{"compound": "Hf2Rh5Sn", "space_group": "Pbam", "method": "r2SCAN", "DOS at EF with SOC [per eV per atom]": 0.43}
{"compound": "BiBa₂As", "space_group": "Cmcm, orthorhombic", "method": "r2SCAN+rVV10", "DOS at EF with SOC [per eV per atom]": 0.08}
{"compound": "TaTiC", "space_group": "C2/m, monoclinic", "method": "r2SCAN", "DOS at EF with SOC [per eV per atom]": 0.52, "cohesion energy calculated with SO coupling [eV per atom]": 7.28}
{"compound": "In₃MnHf₄", "space_group": "P4/mmm, tetragonal", "method": "r2SCAN", "DOS at EF with SOC [per eV per atom]": 0.55}
{"compound": "Au₂Pt₈Ni", "space_group": "C2/m, monoclinic", "method": "r2SCAN", "DOS at EF with SOC [per eV per atom]": 1.00}
{"compound": "Zn₇Pt₃", "space_group": "C2/m, monoclinic", "method": "r2SCAN", "DOS at EF with SOC [per eV per atom]": 0.30, "cohesion energy calculated with SO coupling [eV per atom]": 3.00}
{"compound": "AgCeSb₂", "space_group": "P4/nmm, tetragonal", "method": "r2SCAN+rVV10", "DOS at EF with SOC [per eV per atom]": 0.59}
{"compound": "MgTaRhIr", "space_group": "I-4m2", "method": "r2SCAN", "DOS at EF with SOC [per eV per atom]": 0.27, "cohesion energy calculated with SO coupling [eV per atom]": 5.88}
{"compound": "Y₄GeCBi", "space_group": "Cmcm, orthorhombic", "method": "r2SCAN", "DOS at EF with SOC [per eV per atom]": 0.55}
{"compound": "Fe₄Hf₅Sc", "space_group": "P4/mmm, tetragonal", "method": "r2SCAN", "DOS at EF with SOC [per eV per atom]": 0.37, "cohesion energy calculated with SO coupling [eV per atom]": 5.33}
{"compound": "AuPt₃B", "space_group": "C2/m, monoclinic", "method": "r2SCAN", "DOS at EF with SOC [per eV per atom]": 0.33}
{"compound": "NaAmSe2", "space_group": "R-3m", "method": "r2SCAN+rVV10", "DOS at EF with SOC [per eV per atom]": 0.63}
{"compound": "MnTaP", "space_group": "Pnma, orthorhombic", "method": "r2SCAN", "DOS at EF with SOC [per eV per atom]": 0.48, "cohesion energy calculated with SO coupling [eV per atom]": 5.49}
{"compound": "Pb₃MnLa₅", "space_group": "Pbcm, orthorhombic", "method": "r2SCAN", "DOS at EF with SOC [per eV per atom]": 0.60}
{"compound": "Au₂CaSi", "space_group": "Cmcm, orthorhombic", "method": "r2SCAN", "DOS at EF with SOC [per eV per atom]": 0.41}
{"compound": "CuIr₂Sc₄", "space_group": "R3̄m, rhombohedral", "method": "r2SCAN", "DOS at EF with SOC [per eV per atom]": 0.60, "cohesion energy calculated with SO coupling [eV per atom]": 5.45}
{"compound": "NbTaGe", "space_group": "Pnma, orthorhombic", "method": "r2SCAN", "DOS at EF with SOC [per eV per atom]": 0.31}
{"compound": "Al₂PtFe", "space_group": "Fm3̄m, cubic", "method": "r2SCAN", "DOS at EF with SOC [per eV per atom]": 0.31, "cohesion energy calculated with SO coupling [eV per atom]": 4.91}
{"compound": "Hf2TaInC2", "space_group": "P63/mmc", "method": "r2SCAN", "DOS at EF with SOC [per eV per atom]": 0.22}
{"compound": "GaIr₂Y₂", "space_group": "Immm, orthorhombic", "method": "r2SCAN", "DOS at EF with SOC [per eV per atom]": 0.49}
{"compound": "SnV₄C₂As", "space_group": "P6̄m2, hexagonal", "method": "r2SCAN", "DOS at EF with SOC [per eV per atom]": 0.53}
{"compound": "PtY₆S₅", "space_group": "C2/m, monoclinic", "method": "r2SCAN", "DOS at EF with SOC [per eV per atom]": 0.31, "cohesion energy calculated with SO coupling [eV per atom]": 5.81}
{"compound": "HfAsS", "space_group": "Immm, orthorhombic", "method": "r2SCAN", "DOS at EF with SOC [per eV per atom]": 0.16}
{"compound": "Cu₆Pd₁₂Te", "space_group": "R3̄, rhombohedral", "method": "r2SCAN", "DOS at EF with SOC [per eV per atom]": 0.68}
{"compound": "La2MnPt4Si3", "space_group": "P-4m2", "method": "r2SCAN", "DOS at EF with SOC [per eV per atom]": 0.47, "cohesion energy calculated with SO coupling [eV per atom]": 5.65}
{"compound": "Sn₄TeSeS₂", "space_group": "P2/m, monoclinic", "method": "r2SCAN+rVV10", "DOS at EF with SOC [per eV per atom]": 0.02}
{"compound": "PtRu₂La₅", "space_group": "I4/mcm, tetragonal", "method": "r2SCAN", "DOS at EF with SOC [per eV per atom]": 0.67, "cohesion energy calculated with SO coupling [eV per atom]": 5.08}
{"compound": "Pt₉Ni₂Co", "space_group": "P4/mmm, tetragonal", "method": "r2SCAN", "DOS at EF with SOC [per eV per atom]": 1.24, "cohesion energy calculated with SO coupling [eV per atom]": 5.10}
{"compound": "Fe5Pt4", "space_group": "I4/mmm", "method": "r2SCAN", "DOS at EF with SOC [per eV per atom]": 0.64, "cohesion energy calculated with SO coupling [eV per atom]": 5.08}
{"compound": "Ag₅Pt₂La₄", "space_group": "P2/m, monoclinic", "method": "r2SCAN", "DOS at EF with SOC [per eV per atom]": 0.62}
{"compound": "SnAu₃La₂", "space_group": "Pmm2, orthorhombic", "method": "r2SCAN", "DOS at EF with SOC [per eV per atom]": 0.54}
{"compound": "SnPbY", "space_group": "Cmcm, orthorhombic", "method": "r2SCAN", "DOS at EF with SOC [per eV per atom]": 0.48}